| Formula | Space group | Functional | Calculated full band gap of the gapped spin channel [eV] |
|---|---|---|---|
| CaY15O24 | C2 | DFT-r2SCAN | 4.78 |
| CsPtTeO6 | P312 | DFT-r2SCAN | 2.71 |
| cubic Ag4MnCl6F | F-43m | r²SCAN+U+rVV10 | 2.78 |
| monoclinic Sr3Fe2TcO9 | C2/m | r²SCAN+U | 1.15 |
| cubic Pb2MgReO6 | Fm-3m | DFT-r2SCAN | 2.26 |
| Mn3VS6 | R3 | DFT-r2SCAN | 1.50 |
| cubic Ag2Mg2F7 | Fd-3m | DFT-r2SCAN | 3.92 |
| orthorhombic LiEuBi | Pnma | r²SCAN+rVV10 | 0.88 |